First-principles data

NaO7V3 in #59
functional: HSE06
largest atomic moment: 0.68 μB
magnetisation: 0.00 T
lead of parallel spins over the best other order: -3 meV per magnetic atom

Am4S7 in P-42m
functional: r2SCAN
computed band gap with spin-orbit coupling: 0.00 eV

Rb4US5 in I4
functional: r²SCAN shifted to the HSE06 gap with spin–orbit coupling
refractive index at long wavelengths: 2.06
electronic permittivity: 4.25
refractive index at 589 nm: 2.34
birefringence at long wavelengths: 0.119
birefringence at 589 nm: 0.233
onset of direct absorption at 1 per μm: 2.15 eV

Al2CTe in I-42d
functional: r2SCAN
remark: signs depend on the cell's orientation
second-harmonic coefficient (d14): -22.1 pm/V

KCaF3 (potassium calcium trifluoride) in #62, native F interstitial (F_i), at the chemical potential limit most favorable to the defect
functional: r²SCAN with HSE06 band edges
formation energy with Fermi level in mid gap: -0.64 eV

BaZnF5 in Immm
functional: HSE06
computed least direct gap: 1.21 eV

monoclinic zirconium(IV) oxide, Mo_i diffusion, 2+ charge state, unpaired electrons: 2
functional: RPA+ on HSE06's orbitals
remark: In HSE06 the form with 0 unpaired electrons is 0.13 eV lower, and its own barrier is 3.35 eV; this method missed its lab check
migration barrier (along [1 0 1]): 2.74 eV

CuLa2PdZn4 in #38
functional: r2SCAN
width of hyperbolic range: 0.00 eV
mean interband ε2 from 800 to 2500 nm: 38

Pt2SnTe3 in #164
functional: r²SCAN+rVV10
nearest neighbours (Pt–Te): 2.66 Å
nearest neighbours (Pt–Sn): 2.77 Å

CaMgZn in P-62m
functional: r2SCAN
remark: metallic, and in good metals electrons carry most of the heat
bulk over shear modulus: 2.15
longitudinal sound speed: 4.59 km/s
transverse sound speed: 2.46 km/s
mean sound speed: 2.75 km/s
Debye temperature: 282 K
minimum lattice thermal conductivity: 0.63 W/(m K)

HfN6Zr5(11-21) surface in #193
functional: r2SCAN
surface energy: 2.24 J/m2

Cr3Ni7 in C2/m
functional: r2SCAN
shear modulus: 100 GPa
Young's modulus: 254 GPa

Cmcm Pd3S(111) on P63/mmc Ti2AlN(0001)
functional: r²SCAN+rVV10
work of separation: 4.80 J/m²
shortest distance across: 2.47 Å
contact potential: -0.209 eV

Al2ZnZr in #123, under 1.5 GPa
functional: PBEsol
remark: without LO-TO splitting
top optical phonon: 339 cm-1

Al3O6Y in #148
functional: WC
remark: doubtful: it includes the strain energy of another functional's geometry
energy of formation: -3.07 eV/atom

ZrSnF6 in P2/c, Nb on Zr's site
functional: r²SCAN+rVV10 with HSE06 band edges
unpaired electrons (charge +1): 0.00
unpaired electrons (charge 0): 1
unpaired electrons (charge -1): 2

Pt2RhZn in #65, (001)-plane biaxial strain: -1.5%
functional: LDA
remark: without LO-TO splitting
top optical phonon: 254 cm-1

O8Rb3Re2 in #166
functional: r2SCAN
net moment: 0.08 μB/atom

Al2Cl8InK in #148
functional: r²SCAN+rVV10
quadrupole coupling size (In): 12.6 MHz
highest NQR line (In): 2.10 MHz
field gradient Vzz (Al): -0.23 ×10²¹ V/m²
field gradient's asymmetry (Al): 0.00
quadrupole coupling size (Al): 0.831 MHz
highest NQR line (Al): 0.249 MHz

Zr3N4 (trizirconium tetranitride) in #166
functional: HSE06
net moment: 0.00 μB/atom

AgBiSn2 in #166
functional: r²SCAN+rVV10
colour CIELAB (L*): 93
colour CIELAB (a*): 0.00
colour CIELAB (b*): 5
colour CIELAB (C*): 5

Fe5Hf4V in #123
functional: r2SCAN
interband ε2 (3 eV): 19
interband ε2 (5 eV): 11

CoSO4 in Pnma, (100) surface, ending in O over S and 3 O, from the bulk band edges
functional: HSE06
surface electron affinity: 5.36 eV

Ba2O6SrU in #14
functional: r²SCAN shifted to the HSE06 gap with spin–orbit coupling
refractive index at long wavelengths: 1.92
electronic permittivity: 3.69
refractive index at 589 nm: 1.96
birefringence at long wavelengths: 0.017
birefringence at 589 nm: 0.018
Abbe number: 36